Within r2SCAN meta-GGA, F3 Y1 (Pm-3m) is found to have a cell volume V of 82.30 Å³ and a number of atoms in the cell of 4.

Within MS1, Al1 C4 Cu1 N4 (P-43m) is found to have a unit cell volume (10 atoms) of 199.0 Å³.

HfZrC2 (P63/mmc) was studied in MACE-MPA-0 (machine-learned potential), where its unit cell volume (8 atoms) equals 102.7 Å³.

Within DFT (PBEsol), S2 Sc3 Se2 (C2/m) is found to have a unit cell volume of 301.3 Å³ and a number of atoms in the cell of 14.

Within r2SCAN+rVV10, S1 Se2 Sn2 (Cmc2_1) is found to have a volume of the conventional unit cell (20 atoms) of 497.4 Å³.

Within DFT (PBE), ordered ZrGe0.5Si0.5O4 (I-4) is found to have a unit-cell volume (24 atoms) of 249.4 Å³.

Co3 S5 Ti1 (C2/m) was studied in r2SCAN+rVV10, where its cell volume V equals 531.0 Å³ and its number of formula units Z equals 4.

C1 Ge4 Pb1 Si4 (Imm2) was studied in r2SCAN meta-GGA, where its unit-cell volume (20 atoms) equals 411.8 Å³.

Ni2 Ru1 W1 (I-4m2) was studied in DFT (PBEsol), where its cell volume equals 99.43 Å³ and its number of formula units Z equals 2.

Within vdW-DF3-opt1, F2 I1 K1 (P6_3/mmc) is found to have a unit-cell volume (8 atoms) of 198.9 Å³.

SrCu6As4 (P-6m2) was studied in r2SCAN meta-GGA, where its cell volume (11 atoms) equals 176.3 Å³.

Within DFT (PBEsol), CaC2-type BaO2 is found to have a cell volume V (6 atoms) of 97.73 Å³ and a volume per atom of 16.29 Å³.